Computed values

r2SCAN+rVV10 predicts that Sr$_2$GaBiP (space group P2$_1$/m) has an E$_{hull}$ of 78 meV/atom, an atomisation energy per atom of 3.52 eV atom⁻¹, a total density of states (TDOS) at E$_F$ of 0.41 per eV per atom, an unenhanced Sommerfeld coefficient γ of 4.85 mJ/(mol K²), a crystallographic density D$_x$ of 5.21 g/cm3 and an E$_{form}$ (SOC) of -0.905 eV atom⁻¹.
r²SCAN predicts that BiAlRhO$_6$ (space group P-31c) has an E$_{hull}$ of 81 meV/atom, an atomisation energy per atom of 4.69 eV atom⁻¹, a total density of states (TDOS) at E$_F$ of 0.27 per eV per atom, an unenhanced Sommerfeld coefficient γ of 5.67 mJ/(mol K²), a crystallographic density D$_x$ of 7.30 g/cm3 and an E$_{form}$ (SOC) of -1.485 eV atom⁻¹.
r²SCAN gives Sc$_4$Mg$_3$Ag (space group P4/mmm) an E$_{hull}$ of 5 meV/atom, an atomisation energy per atom of 3.11 eV atom⁻¹, a total density of states (TDOS) at E$_F$ of 0.75 per eV per atom, an unenhanced Sommerfeld coefficient γ of 14.08 mJ/(mol K²) and a crystallographic density D$_x$ of 3.35 g/cm3.
r²SCAN gives YIrAl4Si2 (space group P4/mmm) an E$_{hull}$ of 26 meV/atom, an atomisation energy per atom of 4.98 eV atom⁻¹, a total density of states (TDOS) at E$_F$ of 0.27 per eV per atom, an unenhanced Sommerfeld coefficient γ of 5.12 mJ/(mol K²), a crystallographic density D$_x$ of 5.23 g/cm3 and an E$_{form}$ (SOC) of -0.609 eV atom⁻¹.
r²SCAN gives CaLaMgZn (space group P4mm) an E$_{hull}$ of 35 meV/atom, an atomisation energy per atom of 2.49 eV atom⁻¹, a total density of states (TDOS) at E$_F$ of 0.88 per eV per atom, an unenhanced Sommerfeld coefficient γ of 8.36 mJ/(mol K²) and a crystallographic density D$_x$ of 3.92 g/cm3.
r²SCAN gives Ta4V2Si3C3 (space group C2/c) an E$_{hull}$ of 89 meV/atom, an atomisation energy per atom of 7.08 eV atom⁻¹, a total density of states (TDOS) at E$_F$ of 0.45 per eV per atom, an unenhanced Sommerfeld coefficient γ of 12.6 mJ/(mol K²), a crystallographic density D$_x$ of 10.2 g/cm3 and an E$_{form}$ (SOC) of -0.575 eV atom⁻¹.
r²SCAN gives HfTiMoNi (space group F-43m) an E$_{hull}$ of 80 meV/atom, an atomisation energy per atom of 5.56 eV atom⁻¹, a total density of states (TDOS) at E$_F$ of 0.47 per eV per atom, an unenhanced Sommerfeld coefficient γ of 4.44 mJ/(mol K²), a crystallographic density D$_x$ of 10.11 g/cm3 and an E$_{form}$ (SOC) of -0.233 eV atom⁻¹.
r²SCAN predicts that SrMgAu (space group P4/nmm) has an E$_{hull}$ of 0.0 meV/atom, an atomisation energy per atom of 2.94 eV atom⁻¹, a total density of states (TDOS) at E$_F$ of 0.65 per eV per atom, an unenhanced Sommerfeld coefficient γ of 4.59 mJ/(mol K²), a crystallographic density D$_x$ of 6.38 g/cm3 and an E$_{form}$ (SOC) of -0.644 eV atom⁻¹.
r²SCAN predicts that RhZn$_2$In (space group I4/mmm) has an E$_{hull}$ of 100 meV/atom, an atomisation energy per atom of 2.98 eV atom⁻¹, a total density of states (TDOS) at E$_F$ of 0.27 per eV per atom, an unenhanced Sommerfeld coefficient γ of 2.52 mJ/(mol K²) and a crystallographic density D$_x$ of 9.40 g/cm3.
r²SCAN gives WFe$_2$Pt$_9$ (space group P4/mmm) an E$_{hull}$ of 25 meV/atom, an atomisation energy per atom of 5.98 eV atom⁻¹, a total density of states (TDOS) at E$_F$ of 0.67 per eV per atom, an unenhanced Sommerfeld coefficient γ of 18.8 mJ/(mol K²), a crystallographic density D$_x$ of 19.05 g/cm3 and an E$_{form}$ (SOC) of -0.256 eV atom⁻¹.
r2SCAN+rVV10 predicts that In$_2$Pu$_2$Br$_7$ (space group Cmmm) has an E$_{hull}$ of 64 meV/atom, an atomisation energy per atom of 3.58 eV atom⁻¹, a total density of states (TDOS) at E$_F$ of 0.73 per eV per atom, an unenhanced Sommerfeld coefficient γ of 18.8 mJ/(mol K²), a crystallographic density D$_x$ of 5.71 g/cm3 and an E$_{form}$ (SOC) of -1.432 eV atom⁻¹.
r2SCAN+rVV10 predicts that La3As2Se (space group Immm) has an E$_{hull}$ of 0.0 meV/atom, an atomisation energy per atom of 5.62 eV atom⁻¹, a total density of states (TDOS) at E$_F$ of 0.31 per eV per atom, an unenhanced Sommerfeld coefficient γ of 4.32 mJ/(mol K²) and a crystallographic density D$_x$ of 6.17 g/cm3.